Computed values

With PBE+U, we obtain for monoclinic La2FeNiO6 (P21/c) a unit cell volume (20 atoms) of 243.6 Å³ and a volume per atom of 12.18 Å³. With r2SCAN meta-GGA, we obtain for monoclinic Ca3Pt2Sn4 (C2/m) a unit cell volume of 452.7 Å³ and a number of formula units Z of 2. Calculations on tetragonal TiTaCo2 (P4/mmm) with DFT (PBE) yield a cell volume V (4 atoms) of 54.07 Å³. With vdW-DF3-opt1, we obtain for cubic tantalum trialuminide (TaAl3) (Pm-3m) a volume of the conventional unit cell (Z = 1) of 63.56 Å³ and a volume per atom of 15.89 Å³. Calculations on tetragonal PtRh4 (I4/m) with SevenNet-0 (machine-learned potential) yield a cell volume V (10 atoms) of 145.6 Å³. With r2SCAN meta-GGA, we obtain for rhombohedral Cr2Se3 (R-3) a unit cell volume (hexagonal axes, 30 atoms) of 614.4 Å³ and a volume per atom of 20.48 Å³. With MACE-MPA-0 (machine-learned potential), we obtain for monoclinic Ba2LiAgP2 (C2/m) a unit cell volume (Z = 4) of 622.5 Å³. Calculations on cubic LiAgS (F-43m) with SevenNet-0 (machine-learned potential) yield a unit cell volume of 221.6 Å³ and a number of atoms in the cell of 12. Calculations on orthorhombic TiPd3Cu (Cmcm) with r2SCAN meta-GGA yield a unit cell volume of 284.8 Å³ and a number of atoms in the cell of 20. With DFT (PBE), we obtain for NaLiBe2F6 (C2/c) a cell volume V (40 atoms) of 421.2 Å³ and a volume per atom of 10.53 Å³. Calculations on orthorhombic TaTiN2 (Pmn21) with DFT (PBEsol) yield a conventional cell volume of 99.07 Å³ and a number of formula units Z of 2. With DFT (PBE), we obtain for indium phosphide (InP) a unit cell volume of 211.6 Å³ and a number of formula units Z of 4.